Simulation summary

Within DFT (r2SCAN), Na2PuTiSe4 (P2/m) is found to have an E above hull of 40 meV per atom, a cohesive energy of the solid of 4.08 eV/atom, a density of states at the Fermi level of 0.19 per eV per atom, a γ_bare of 3.68 mJ/(mol K²), a ρ_calc of 5.67 g/cm^3 and an E_form (SOC) of -1.558 eV/atom.
LiHfAl6 (P4/mmm) was studied in DFT (r2SCAN), where its E above hull equals 13 meV per atom, its cohesive energy of the solid equals 3.94 eV/atom, its density of states at the Fermi level equals 0.33 per eV per atom, its γ_bare equals 6.24 mJ/(mol K²), its ρ_calc equals 4.40 g/cm^3 and its E_form (SOC) equals -0.254 eV/atom.
Ti2V4As3N3 (C2/c) was studied in DFT (r2SCAN), where its E above hull equals 126 meV per atom, its cohesive energy of the solid equals 5.33 eV/atom, its density of states at the Fermi level equals 0.42 per eV per atom, its γ_bare equals 11.8 mJ/(mol K²) and its ρ_calc equals 6.43 g/cm^3.
Within DFT (r2SCAN), Y6In5Sn (Immm) is found to have an E above hull of 80 meV per atom, a cohesive energy of the solid of 3.93 eV/atom, a density of states at the Fermi level of 0.47 per eV per atom, a γ_bare of 13.3 mJ/(mol K²), a ρ_calc of 6.39 g/cm^3 and an E_form (SOC) of -0.608 eV/atom.
La2Co2AlC (Immm) was studied in DFT (r2SCAN), where its E above hull equals 0.0 meV per atom, its cohesive energy of the solid equals 5.06 eV/atom, its density of states at the Fermi level equals 0.56 per eV per atom, its γ_bare equals 7.92 mJ/(mol K²) and its ρ_calc equals 6.27 g/cm^3.
Within DFT (r2SCAN), ScHfPd3 (C2/m) is found to have an E above hull of 74 meV per atom, a cohesive energy of the solid of 5.32 eV/atom, a density of states at the Fermi level of 0.44 per eV per atom, a γ_bare of 5.20 mJ/(mol K²), a ρ_calc of 10.49 g/cm^3 and an E_form (SOC) of -0.784 eV/atom.
Y3Sc2 (R-3m) was studied in DFT (r2SCAN), where its E above hull equals 88 meV per atom, its cohesive energy of the solid equals 3.99 eV/atom, its density of states at the Fermi level equals 1.12 per eV per atom, its γ_bare equals 13.25 mJ/(mol K²) and its ρ_calc equals 3.92 g/cm^3.
Zr2VAgN (P4/mmm) was studied in DFT (r2SCAN), where its E above hull equals 56 meV per atom, its cohesive energy of the solid equals 5.53 eV/atom, its density of states at the Fermi level equals 0.54 per eV per atom, its γ_bare equals 6.35 mJ/(mol K²) and its ρ_calc equals 7.30 g/cm^3.
Sr2Pt2In (Immm) was studied in DFT (r2SCAN), where its E above hull equals 42 meV per atom, its cohesive energy of the solid equals 4.35 eV/atom, its density of states at the Fermi level equals 0.50 per eV per atom, its γ_bare equals 5.95 mJ/(mol K²), its ρ_calc equals 8.96 g/cm^3 and its E_form (SOC) equals -0.845 eV/atom.
Within DFT (r2SCAN), Ta6FeSn2 (P-62m) is found to have an E above hull of 98 meV per atom, a cohesive energy of the solid of 6.53 eV/atom, a density of states at the Fermi level of 0.59 per eV per atom, a γ_bare of 12.51 mJ/(mol K²), a ρ_calc of 14.19 g/cm^3 and an E_form (SOC) of -0.002 eV/atom.
AuAsTe (P-1) was studied in r²SCAN+rVV10, where its E above hull equals 70 meV per atom, its cohesive energy of the solid equals 3.11 eV/atom, its density of states at the Fermi level equals 0.33 per eV per atom, its γ_bare equals 2.31 mJ/(mol K²), its ρ_calc equals 8.67 g/cm^3 and its E_form (SOC) equals 0.017 eV/atom.
Within DFT (r2SCAN), YAg5Zn7 (Imm2) is found to have an E above hull of 101 meV per atom, a cohesive energy of the solid of 2.30 eV/atom, a density of states at the Fermi level of 0.41 per eV per atom, a γ_bare of 12.5 mJ/(mol K²) and a ρ_calc of 8.14 g/cm^3.